Simulation summary

According to SevenNet-l3i5 (machine-learned potential), Al2Ga2GeO8 (C2/m) has a mean atomic volume of 10.9 Å³/atom. At the r2SCAN+U level, V2MoF8 (C2/m) (remark: may be too low, without LO-TO splitting) shows a maximum phonon wavenumber of 657 1/cm. At the r2SCAN+U level, MnFe3(PO4)4 (Pmn21) shows a mean atomic volume of 11.4 Å³/atom. At the DFT (r2SCAN) level, Ta5B2P (I4/mcm) shows a Bader partial charge averaged over Ta sites of 0.92 e, a Bader partial charge averaged over B sites of -1.41 e and a Bader partial charge averaged over P sites of -1.77 e. According to DFT (r2SCAN), CrRu4Ga3 (I4/mmm) has an electronic DOS at the Fermi energy of 0.82 per eV per atom. According to DFT (r2SCAN), As substituting for Se in Zn4S3Se (P63mc) (sublattice concentration 1/6) has a ΔE_sub of 2.12 eV. At the r2SCAN+rVV10 level, Ta0.59Hf0.18Zr0.18Si0.05Ox glass (remark: a learned potential made the glass; this method failed its lab check; its conductivities tend to be low) shows an Allen–Feldman (AF) thermal conductivity at T = 300 K of 0.729 W m⁻¹ K⁻¹ and an α(300 K) of 0.321 mm²/s. According to r2SCAN with HSE06 band edges, interstitial H in GeSiS4 (I-4) (in the growth that favours it most) (remark: further charges may be stable) has a formation energy E_f of the defect with charge +1 for a Fermi level at the top of the valence band of -0.50 eV and a formation energy E_f of the defect with charge -1 for a Fermi level at the top of the valence band of 4.31 eV. At the DFT (r2SCAN) level, C14 ScFe2 (P63/mmc) shows an average vacancy-set energy of 2.41 eV. According to r2SCAN+U, CoScO3 (Pnma) has a shear elastic modulus of 120 GPa, a Young's modulus of 308 GPa, a ν of 0.28, a mass density of 5.45 g/cm^3, a bulk modulus B of 234 GPa and an elastic anisotropy (universal index) of 0.31. At the DFT (r2SCAN) level, Cs2KTbF6 (I4/m) shows an energy spacing of the two uppermost valence bands of 0.00 eV. At the r2SCAN+U+rVV10 shifted to the HSE06 gap level, LiTiI4 (P2/m) shows a principal index of refraction at λ = 589 nm with vibration direction 33° from c of 2.29, a b-axis refractive index at 589 nm of 2.40 and an index of refraction at 33° to the a-axis for a wavelength of 589 nm of 2.60. At the HSEsol level, a neutral native P interstitial in NiAs-type AlP (P63/mmc) (48-atom simulation cell) shows an electronic density of states near the Fermi level (within about 0.4 eV) of 0.103 states/eV per atom. According to hybrid DFT (HSE06), S substituting for As paired with Te substituting for As in GaAs (remark: shallow levels aren't counted) has a most positive stable net charge of 2 e. At the DFT (r2SCAN) level, Ca7Mn16SiAs16 (Cm) shows a mass density of 4.63 g/cm^3, an energy relative to competing phases of 54 meV atom⁻¹ and a cohesive energy (E_coh) of 3.72 eV per atom. At the DFT (r2SCAN) level, Sc8CSe3S4 (R-3m) shows an electric field gradient Vzz at C of -0.03 ×10²¹ V/m², an electric field gradient Vzz at Se of -3.66 ×10²¹ V/m² and an EFG asymmetry (Se) of 0.25.